Simulation summary

compound, symmetry, theory, result
YAgIn2, I4/mmm, DFT (r2SCAN), energy above the convex hull 2 meV/atom; cohesive energy per atom 3.41 eV/atom; N(EF) 0.31 per eV per atom; γ_bare 2.92 mJ/(mol K²); ρ_calc 7.70 g/cm³
PuCuAgS3, P-1, DFT (r2SCAN), energy above the convex hull 41 meV/atom; cohesive energy per atom 4.13 eV/atom; N(EF) 0.39 per eV per atom; γ_bare 5.46 mJ/(mol K²); ρ_calc 5.82 g/cm³; ΔHf (incl. SOC) -0.992 eV/atom
Ga3InAg2, R-3m, DFT (r2SCAN), energy above the convex hull 134 meV/atom; cohesive energy per atom 2.67 eV/atom; N(EF) 0.32 per eV per atom; γ_bare 4.50 mJ/(mol K²); ρ_calc 7.88 g/cm³
Sn2Zn2La, I4/mmm, DFT (r2SCAN), energy above the convex hull 102 meV/atom; cohesive energy per atom 3.07 eV/atom; N(EF) 0.45 per eV per atom; γ_bare 5.35 mJ/(mol K²); ρ_calc 7.05 g/cm³; ΔHf (incl. SOC) -0.390 eV/atom
CrCu3Se4, I-42m, DFT (r2SCAN), energy above the convex hull 102 meV/atom; cohesive energy per atom 3.48 eV/atom; N(EF) 0.47 per eV per atom; γ_bare 8.80 mJ/(mol K²); ρ_calc 5.59 g/cm³
CrAm2O4, I4/mmm, r2SCAN+U, energy above the convex hull 27 meV/atom; N(EF) 0.14 per eV per atom; γ_bare 2.31 mJ/(mol K²); ρ_calc 11.05 g/cm³; ΔHf (incl. SOC) -2.921 eV/atom
La8Co3Rh2, C2/m, DFT (r2SCAN), energy above the convex hull 120 meV/atom; cohesive energy per atom 4.55 eV/atom; N(EF) 0.67 per eV per atom; γ_bare 20.4 mJ/(mol K²); ρ_calc 6.57 g/cm³
Sn2Sc6C, Fm-3m, DFT (r2SCAN), energy above the convex hull 39 meV/atom; cohesive energy per atom 4.94 eV/atom; N(EF) 0.89 per eV per atom; γ_bare 18.90 mJ/(mol K²); ρ_calc 4.64 g/cm³; ΔHf (incl. SOC) -0.687 eV/atom
Sn2Pt9Zr, P4/mmm, DFT (r2SCAN), energy above the convex hull 0.0 meV/atom; cohesive energy per atom 5.92 eV/atom; N(EF) 0.27 per eV per atom; γ_bare 7.6 mJ/(mol K²); ρ_calc 17.69 g/cm³; ΔHf (incl. SOC) -0.601 eV/atom
Cu2Fr3Br7, I4/mmm, r2SCAN+rVV10, energy above the convex hull 32 meV/atom; N(EF) 0.24 per eV per atom; γ_bare 6.8 mJ/(mol K²); ρ_calc 5.85 g/cm³; ΔHf (incl. SOC) -1.207 eV/atom
La10Ga3Ge3, P-62m, DFT (r2SCAN), energy above the convex hull 56 meV/atom; cohesive energy per atom 4.37 eV/atom; N(EF) 0.61 per eV per atom; γ_bare 23.0 mJ/(mol K²); ρ_calc 6.03 g/cm³
V3Sc2Si4, P21/c, DFT (r2SCAN), energy above the convex hull 0.0 meV/atom; cohesive energy per atom 5.30 eV/atom; N(EF) 0.45 per eV per atom; γ_bare 9.54 mJ/(mol K²); ρ_calc 4.42 g/cm³